Computed values

Crystal	Space group	Functional	Energy released on O2 uptake [eV per molecule]	First-step O2 uptake by mass [%]
tetragonal NaGaTe2	I4/mcm, no. 140	r²SCAN+rVV10	5.93	0.9